First-principles data

1. BaLaAuO4 [No. 107]: OFR2 calculated band gap 0.00 eV
2. Ca2Eu2Bi2O [No. 139]: HSE06 calculated band gap 0.63 eV
3. ordered Hf0.25Zr1.75N2O [No. 44]: HSE06 (remark: doubtful: two programs disagree under PBEsol) calculated band gap 2.74 eV
4. ordered In0.2Ga0.8P0.4As0.6 [No. 160], at 3 gigapascals: DD-r2SCANH calculated band gap 1.72 eV
5. ICl [No. 14]: PBEsol calculated band gap 1.68 eV
6. YMoF6 [No. 148]: HSE06 calculated band gap 4.63 eV
7. Ba3Ti2MnO9 [No. 164]: PBEsol calculated band gap 1.08 eV
8. P9Se4S2 [No. 2], with the lattice vectors of As9Se4S2: r²SCAN calculated band gap 0.00 eV